Calculated properties

HSE06 run on BeInAlSeS3 [P1] (remark: doubtful) finished: harmonic average of the effective mass of holes over crystal directions = 0.683 m_e
SCC-DFTB+LJ (tight binding) run on n-butane (C4H10), at 2 GPa (remark: doubtful) finished: harmonic average of the effective mass of holes over crystal directions = 4.574 m_e